Simulation summary

crystal	theory	bulk over shear modulus	longitudinal sound speed [km/s]	transverse sound speed [km/s]	mean sound speed [km/s]	Debye temperature [K]	minimum lattice thermal conductivity [W/(m K)]
gamma-zirconium phosphate (Zr(H2PO4)(PO4)·2H2O)	r²SCAN+rVV10	1.95	4.51	2.49	2.78	369	1.1